DFT results

Calculations on Si2 V1 (space group I4/mmm) with r2SCAN meta-GGA yield a unit cell volume (Z = 2) of 75.42 Å³.

With DFT (PBEsol), we obtain for MgYSc2Zn4 (space group R-3m) a unit cell volume (hexagonal axes, Z = 3) of 449.8 Å³.

With r2SCAN meta-GGA, we obtain for Mn2 Ni3 Pt1 (space group P2/m) a cell volume V of 75.03 Å³, a number of atoms in the cell of 6 and a volume per atom of 12.50 Å³.

Calculations on Fe3Zn (space group P-6m2) with DFT (PBEsol) yield a unit cell volume of 42.31 Å³ and a number of atoms in the cell of 4.